Simulation summary

Task: estimate the r2SCAN+rVV10 result for In₄SeS₂ in R3̄m.
Answer: D_calc 5.923 g/cc, average distance from each atom to its closest neighbor 2.805 angstrom, length of lattice vector a 3.990 angstrom, unit-cell edge length c 36.74 angstrom and mean first-shell distance ⟨R⟩ for the In site 2.860 angstrom

Task: estimate the HSE06 hybrid DFT result for Be on Ga's site next to a vacancy of Ga in β-Ga2O3 in C2/m (remark: Be_Ga–v_Ga(+1) can rearrange into a lower defect; a lower state of Be_Ga–v_Ga(+1) may be missing; Be_Ga–v_Ga can rearrange into a lower defect; v_Ga(+2) can rearrange into a lower defect; the host may rearrange around v_Ga(+2); v_Ga can rearrange into a lower defect).
Answer: Eb for Fermi level at the host's own trapped hole's level (positive = bound) 0.22 eV

Q: What does r2SCAN meta-GGA give for MgRh4Sn2 in R-3m?
A: The electron occupation of the 4d subshell per rhodium atom is 8.6, the Rh 4d-band center vs. EF (occupied states) is -2.13 eV, the electron occupation of the 5s subshell per tin atom is 1.3, the Sn 5s-band center vs. EF (occupied states) is -8.16 eV, the electron occupation of the 5p subshell per tin atom is 2.7 and the Sn 5p-band center vs. EF (occupied states) is -3.65 eV.

Task: estimate the r2SCAN meta-GGA result for CaPd2PtB in P4mm.
Answer: color coordinate L* 79, a* coordinate in CIELAB color space -2, color parameter b* -1 and C*ab 2